Computed values

rVV10 gives Sn2Mo2SSe7 [P3m1] (remark: without LO-TO splitting) a highest-frequency Γ mode without LO–TO splitting of 353 cm-1.
r2SCAN gives Al3O3N [R-3m] a B_0 of 234 GPa.
r2SCAN predicts that Sb2AsS2 [C2/m] has a non-SOC r2SCAN band gap of 0.37 eV.
r2SCAN predicts that TiFeZn [I4mm] has a small-sphere absorption in water over the 400–700 nm range of 12 μm²/μm³ and a small-sphere absorption in water over the 700–1350 nm range of 5.1 μm²/μm³.
PBEsol+DMFT gives beta1-Ni3Si a largest long-lived d-shell local moment in the paramagnetic state of 0.076 μ_B, a highest instantaneous on-site magnetic moment of the d electrons of 1.003 μ_B and a quasiparticle mass renormalization of 1.475.
HSE06+SOC predicts that electrons in CuRhSnS4 [Imma] has a peak thermoelectric power factor per relaxation time at 300 K for a thermopower magnitude of 100 μV/K or more of 10 ×10¹⁰ W/(m K² s).
r2SCAN gives V3Cr2Pd [P4/mmm] a mean interband ε″ (800–2500 nm) of 47.
HSE06 predicts that Sn3Si11 [R3m] has a calculated minimum direct band gap of 0.809 eV and a m_h* (harmonic average over directions) of 0.188 m_0.
r2SCAN predicts that Ca5AgIn4 [P4/mmm] has a Fermi-level DOS projected onto Ca 3d orbitals (per eV per Ca atom) of 0.39, a Fermi-level DOS projected onto Ag 4d orbitals (per eV per Ag atom) of 0.026, a Fermi-level DOS projected onto In 5s orbitals (per eV per In atom) of 0.048 and a Fermi-level DOS projected onto In 5p orbitals (per eV per In atom) of 0.49.
r2SCAN predicts that HfZr3Sb4 [R3] has a Fermi-level DOS projected onto Hf 5d orbitals (per eV per Hf atom) of 0.59, a Fermi-level DOS projected onto Zr 4d orbitals (per eV per Zr atom) of 0.67, a Fermi-level DOS projected onto Sb 5s orbitals (per eV per Sb atom) of 0.014 and a Fermi-level DOS projected onto Sb 5p orbitals (per eV per Sb atom) of 0.12.
MACE-MPA-0 (machine-learned potential) predicts that CrO [P42/mmc] (under biaxial strain of -2.4% in the (001) plane, other dimensions fixed) (remark: doubtful: it relaxed to a cell whose proportions differ from the given one's by over 8%) has a strain energy per atom of 12.05 meV atom⁻¹ and a half-trace of the in-plane stress tensor (compression negative) of -6.609 GPa.
r2SCAN+rVV10 gives Tl2CaSnCl6 [R3] an energy above the hull (EAH) of 49 meV atom⁻¹, a cohesive energy E_c of 3.49 eV per atom, a ρ of 4.30 g/cm^3 and a formation energy E_f calculated with spin–orbit coupling (SOC) of -1.623 eV per atom.
HISS gives neutral oxygen at an interstitial site in Cs2Li4AsSb [Pmm2] (32-atom supercell) (remark: doubtful: the step to a band edge, which was taken from another method's bands, may not hold here) a calculated largest gap near E_F of 1.604 eV and a calculated energy gap between occupied and unoccupied states of 1.604 eV.
r2SCAN predicts that SrAu4Al8Si [I4/mmm] has a calculated band gap with SOC of 0.00 eV.
HSE06 gives a random alloy of Ba1.5Sr0.5In2O5 [Ima2] a calculated band gap with SOC of 2.24 eV, a calculated minimum direct energy gap of 2.24 eV and a calculated E_g bowing factor of -0.10 eV.
r2SCAN gives Ca6AuN3Br2 [P-3m1] a valence-band hole effective mass within the ab plane of 4.7 m_0.
optB88-vdW gives K2AgAuTe2 [P-6m2] a lowest optical phonon frequency at Γ (imaginary shown as negative) of 27.17 cm-1.
r2SCAN gives CrCoRuGa [F-43m] a mean Bader atomic volume of chromium of 9.8 Å³, a mean Bader atomic volume of cobalt of 12.1 Å³, a mean Bader atomic volume of ruthenium of 16.9 Å³ and a mean Bader atomic volume of gallium of 11.4 Å³.
r2SCAN+U gives CuCd2(PO4)2 [P-1] a principal EFG component V_zz at the Cu site of -10.4 ×10²¹ V/m², a quadrupole asymmetry parameter for copper of 0.09, an unsigned quadrupole coupling constant (QCC) of Cu of 55.1 MHz, a highest-frequency Cu NQR line of 27.6 MHz, a principal EFG component V_zz at the Cd site of 6.51 ×10²¹ V/m² and a quadrupole asymmetry parameter for cadmium of 0.85.
MACE-MPA-0 (machine-learned potential) gives Sn5Se3Te2 [R-3m] an average volume per atom of 29.6 Å³/atom.
r2SCAN gives Tl3Ca2SbO6 [C2/m] a m_h at 4° to [001] of 0.50 m_0, a valence-band hole effective mass at an angle of 4° to the reciprocal axis a* of 1.6 m_0 and a m*_h,b of 4.0 m_0.
r2SCAN+rVV10 predicts that Ca2GaBi4 [I4/mmm] has a lightness in the CIE L*a*b* color space of 88, an a* of -1, a CIE 1976 b* coordinate of 3 and a chroma C* of 4.
LDA predicts that NaLiZrF6 [P312] (same cell size and shape as NaLiTiF6) has a calculated E_gap of 6.81 eV.
r2SCAN predicts that Ag5Zn2Ga12 [C2/m] has an average volume per atom of 18.6 Å³/atom.
r2SCAN+rVV10 with HSE06 band edges gives the 2D heterostructure Bi2Te2Se/MoTe2 (remark: unreliable, as it has next to no gap; this method failed a lab check: barrier for holes) a valence band offset E_v(MoTe2) − E_v(Bi2Te2Se) of 0.508 eV.
r2SCAN gives Na4GeS4 [P-421c] an unsigned quadrupole coupling constant (QCC) of Ge of 4.96 MHz, a highest-frequency Ge NQR line of 0.827 MHz, a principal EFG component V_zz at the S site of 14.9 ×10²¹ V/m², a quadrupole asymmetry parameter for sulfur of 0.15, an unsigned quadrupole coupling constant (QCC) of S of 25.1 MHz and a highest-frequency S NQR line of 12.6 MHz.
r2SCAN+rVV10 gives BaGa2Se4 [I422] (for T = 600 K) a median group speed of heat-carrying modes in the direction of poorest heat conduction of 1.2 km s⁻¹ and a median phonon lifetime (heat-carrying modes, minimum-κ direction) of 7.3 ps.
r2SCAN gives MgCd2O3 [P-3m1] a mean Bader atomic volume of magnesium of 4.8 Å³, a mean Bader atomic volume of cadmium of 13.5 Å³ and a mean Bader atomic volume of oxygen of 13.0 Å³.
r2SCAN+rVV10 gives V(110) on CaZrO3(001) (orthorhombic perovskite structure) an interfacial distance of 1.30 Å.
PBEsol gives Rb2MgZnSTe2 [Cm] (remark: without LO-TO splitting) a highest-frequency Γ mode without LO–TO splitting of 386 cm-1.
r2SCAN shifted to the HSE06 gap predicts that K2TiF6 [Fm-3m] has a static refractive index n(0) of 1.49, an optical permittivity ε_opt of 2.21, a real part of the complex refractive index at 589 nm of 1.50, a reciprocal dispersive power of 59, a direct optical absorption onset E_onset at 1 μm⁻¹ of 7.38 eV and a calculated optical absorption onset relative to E_g of 0.09 eV. Experiment gives K2TiF6 (P-3m1) a refractive index of 1.475 (at 589 nm).
r2SCAN gives Sr3PdGa2 [Pnma] a density of states at the Fermi level of 0.79 per eV per atom.